Calculated properties

r2SCAN+DMFT at 600 K with a fixed double counting gives NiFeSi2 (P21) (double counting: fixed, bands: r2scan, kelvin: 600, wavelength: 5000) a paramagnetic gap from the DMFT optics calculation of 0.0 eV, a R(5000 nm) from DMFT of 60 %, a DMFT-calculated linear absorption coefficient for 5000 nm light of 6.3 per μm, an optical spectral weight ratio SW_DMFT/SW_band (0.5 eV cutoff) of 94 %, a share of incident solar energy absorbed by a flat surface in DMFT of 52 % and a DMFT-calculated visible light transmission (VLT) through a 10 nm metal layer of 24 %.

r2SCAN+DMFT at 600 K with no U on the anions and a fixed double counting gives Mn3LiTe4 (Pm-3m) (double counting: fixed, bands: r2scan, kelvin: 600, wavelength: 5000) a paramagnetic gap from the DMFT optics calculation of 0.0 eV, a R(5000 nm) from DMFT of 75 %, a DMFT-calculated linear absorption coefficient for 5000 nm light of 17.2 per μm, an optical spectral weight ratio SW_DMFT/SW_band (0.5 eV cutoff) of 47 %, a share of incident solar energy absorbed by a flat surface in DMFT of 53 % and a DMFT-calculated visible light transmission (VLT) through a 10 nm metal layer of 39 %.